The (0001) surface of YF3 (P-3c1) (ending in 3 F over F, from the bulk band edges) was studied in HSE, where its surface electron affinity equals 0.5 eV.